Calculated properties

Within DFT (PBEsol), AgAu3Al4O8 (space group Imm2) (remark: doubtful) is found to have a mh* (harmonic average over directions) of 0.434 mₑ.
Within r2SCAN meta-GGA, Mg2Pb3S4Se (space group R3m) is found to have a mh* (harmonic average over directions) of 0.815 mₑ.
Within HSE06 hybrid DFT, LaGeNbO6 (space group #163) (remark: doubtful) is found to have a mh* (harmonic average over directions) of 1.808 mₑ.
Within r2SCAN meta-GGA, cotunnite HfO2 (space group #62) ((001)-plane biaxial strain: +3%, cell clamped out of plane) is found to have a mh* (harmonic average over directions) of 0.957 mₑ, an E_strain of 29.66 meV per atom and a mean biaxial stress (tension positive) of 15.43 GPa.
Within r²SCAN+D3(BJ)-ATM, BaAlInSe2Te2 (space group #40) is found to have a mh* (harmonic average over directions) of 0.744 mₑ and a ΔE_mix vs. Cccm BaAl2Se2Te2 and Cccm BaIn2Se2Te2 of 5.061 meV per atom.
SnZrTi2O8 (space group P422) was studied in r2SCAN meta-GGA (remark: doubtful), where its mh* (harmonic average over directions) equals 2.060 mₑ.
Al2AsSb (space group #25) was studied in r2SCAN meta-GGA, where its mh* (harmonic average over directions) equals 0.295 mₑ.
Within revTPSS, Ag3P11 (space group #8) (at a pressure of 1.5 GPa) is found to have a mh* (harmonic average over directions) of 0.325 mₑ.
Within mBJ, BaSrZr2O6 (space group Amm2) (+2% biaxial strain in the (100) plane) (remark: doubtful: the result may have an error that comes from the set-up or the analysis) is found to have a mh* (harmonic average over directions) of 1.696 mₑ.
BiTlF6 (space group #225) (+2.4% uniaxial deformation along [001]) was studied in GLLB-SC (remark: doubtful: the differences between the cells may be largely numerical noise or rounding), where its mh* (harmonic average over directions) equals 0.742 mₑ.
C3H9In (space group P42/n) (at 1.5 GPa) was studied in mTASK (remark: doubtful), where its mh* (harmonic average over directions) equals 1.714 mₑ.
LiIrSe2 (space group #164) was studied in r2SCAN meta-GGA, where its mh* (harmonic average over directions) equals 0.697 mₑ.
Within r2SCAN meta-GGA, MgLa2ZrO6 (space group #148) is found to have a mh* (harmonic average over directions) of 1.158 mₑ.
Within HLE17, Bi2GaS4I (space group #12) (remark: doubtful) is found to have a mh* (harmonic average over directions) of 1.170 mₑ.
POBr3 (space group Pmn21) was studied in MVS (remark: doubtful), where its mh* (harmonic average over directions) equals 2.420 mₑ.
K2CaCd2Te4 (space group #12) was studied in r2SCAN meta-GGA, where its mh* (harmonic average over directions) equals 0.593 mₑ.